Computed values

| Compound | Symmetry | Case | Functional | Lowest optical phonon at the zone centre (negative if imaginary) [cm⁻¹] |
|---|---|---|---|---|
| GdIr2Ga2 | I4/mmm | -2% uniaxial strain along [001] | PET-OMat-S (machine-learned potential) | 73.11 |